Computed values

r2SCAN+U gives monoclinic CoPO$_4$ (cobalt(III) phosphate) [No. 14] a number of 3d electrons per cobalt atom in filled states of 6.8, an occupied Co 3d band center relative to the valence band maximum of -4.47 eV, a number of 3p electrons per phosphorus atom in filled states of 1.0, an occupied P 3p band center relative to the valence band maximum of -5.09 eV, a number of 2p electrons per oxygen atom in filled states of 5.0 and an occupied O 2p band center relative to the valence band maximum of -2.89 eV. r2SCAN+rVV10 predicts that orthorhombic K$_2$PdP$_2$ [No. 63] has a number of 3p electrons per potassium atom in filled states of 6.0, an occupied K 3p band center relative to the valence band maximum of -14.88 eV, a number of 4d electrons per palladium atom in filled states of 9.2, an occupied Pd 4d band center relative to the valence band maximum of -2.87 eV, a number of 3p electrons per phosphorus atom in filled states of 3.9 and an occupied P 3p band center relative to the valence band maximum of -2.91 eV. r2SCAN+rVV10 predicts that Tl3InSb2Se6 [C2/m] has a number of 6s electrons per thallium atom in filled states of 1.9, an occupied Tl 6s band center relative to the valence band maximum of -4.83 eV, a number of 6p electrons per thallium atom in filled states of 1.0, a number of 5s electrons per indium atom in filled states of 1.0, an occupied In 5s band center relative to the valence band maximum of -6.09 eV and a number of 5p electrons per indium atom in filled states of 1.6. r2SCAN+rVV10 gives orthorhombic Na$_6$HgTe$_4$ [No. 44] a number of 5d electrons per mercury atom in filled states of 10, an occupied Hg 5d band center relative to the valence band maximum of -6.88 eV, a number of 5s electrons per tellurium atom in filled states of 1.8, an occupied Te 5s band center relative to the valence band maximum of -10.03 eV, a number of 5p electrons per tellurium atom in filled states of 5.2 and an occupied Te 5p band center relative to the valence band maximum of -1.35 eV. r²SCAN predicts that orthorhombic CaNi$_2$GeN [No. 63] has a number of 3d electrons per nickel atom in filled states of 8.7, a Ni 3d-band center vs. E$_F$ (occupied states) of -2.50 eV, a number of 4s electrons per germanium atom in filled states of 1.6, a Ge 4s-band center vs. E$_F$ (occupied states) of -9.57 eV, a number of 4p electrons per germanium atom in filled states of 3.2 and a Ge 4p-band center vs. E$_F$ (occupied states) of -3.79 eV. r2SCAN+rVV10 predicts that triclinic SbPO$_2$F$_6$ [No. 2] has a number of 2p electrons per oxygen atom in filled states of 5.0, an occupied O 2p band center relative to the valence band maximum of -2.33 eV, a number of 2p electrons per fluorine atom in filled states of 5.5 and an occupied F 2p band center relative to the valence band maximum of -2.31 eV. r2SCAN+rVV10 gives triclinic C$_{18}$H$_{32}$CdN$_6$O$_6$S$_2$ [No. 2] a number of 2p electrons per carbon atom in filled states of 2.9, an occupied C 2p band center relative to the valence band maximum of -5.04 eV, a number of 2p electrons per oxygen atom in filled states of 4.9, an occupied O 2p band center relative to the valence band maximum of -3.15 eV, a number of 3p electrons per sulfur atom in filled states of 1.5 and an occupied S 3p band center relative to the valence band maximum of -6.89 eV. r2SCAN+rVV10 predicts that HfNb2Te4Se2 [P3m1] has a number of 5d electrons per hafnium atom in filled states of 2.7, a number of 4d electrons per niobium atom in filled states of 4.3, a Nb 4d-band center vs. E$_F$ (occupied states) of -2.28 eV, a number of 5s electrons per tellurium atom in filled states of 1.8, a Te 5s-band center vs. E$_F$ (occupied states) of -11.02 eV and a number of 5p electrons per tellurium atom in filled states of 4.2.